Calculated properties

1. Hf2Te3 (R-3), face: (0 0 1), rich: Te: DFT-r2SCAN surface formation energy of the most stable termination of the (001) facet at the upper limit of the tellurium chemical potential 0.01 J m-2, WF of the (001) termination with the lowest surface energy at the Te-rich chemical potential limit 4.63 eV